Calculated properties

Compound; Space group; System; Method; Remark; Result
(0001) Sr3Ag2Al7 surface; R-3m; outermost layer half a plane of Al, subsurface Sr; DFT-r2SCAN; -; work function 2.48 eV
KCuZrS3; Cmcm; n-type carriers; r2SCAN+SOC; The undoped crystal's own electrons and holes change the coefficient by 10 μV/K or more up to 10¹⁹ per cm³ at 900 K, and the second set's often at heavier doping and lower temperature too. Those values hang on the gap, and on giving electrons and holes the same relaxation time. r2SCAN usually makes a gap too narrow. HSE06 gives these bands a gap of 1.49 eV; "Seebeck coefficient at 900 K (doping 1e+18 per cm³) -184 μV/K; Seebeck coefficient at 900 K (doping 1e+19 per cm³) -501 μV/K; Seebeck coefficient at 900 K (doping 1e+20 per cm³) -335 μV/K; Seebeck coefficient at 900 K (doping 1e+21 per cm³) -134 μV/K"
C18H48Ge4Si; R3; -; r2SCAN+rVV10; -; "hole mass (in the ab plane) 16 m_e; hole mass (along c) 11 m_e"
TbHo3S6; P21/m; interstitial Ho, in the growth that favours it most; r2SCAN with HSE06 band edges; further charges may be stable; formation energy with Fermi level at valence band top (charge +3) -3.31 eV
Ti7PtAg4; C2/m; -; DFT-PBEsol; doubtful; magnetic moment 0.28 μB/atom
TiP3TeO12; R3c; -; DFT-HSE06; -; calculated band gap 0.00 eV
Sr3Sn4Sb; I4/mcm; -; DFT-r2SCAN; -; "width of hyperbolic range 0.00 eV; mean interband ε2 from 800 to 2500 nm 21"
theta-TaN; P-6m2; neutral N vacancy, N-rich; DFT-r2SCAN; -; "unrelaxed formation energy 5.29 eV; change of net moment 0.0 μB"